{"formula": "Ir2ScHf", "sg": "Pm-3m", "xc": "r2SCAN meta-GGA", "unit cell volume (Z = 4) [Å³]": 274.0}